DFT results

Compound, Space group, Method, Energy above the convex hull [meV per atom], Cohesive energy per atom [eV atom⁻¹], Electronic density of states at the Fermi level N(EF) [per eV per atom], Sommerfeld parameter γ from the bare DOS at EF [mJ/(mol K²)], Volumetric mass density [g/cc], Formation energy E_f calculated with spin–orbit coupling (SOC) [eV atom⁻¹]
Hf4C2TeSe, P-6m2, DFT-r2SCAN, 16, 6.80, 0.17, 3.12, 11.74, -1.115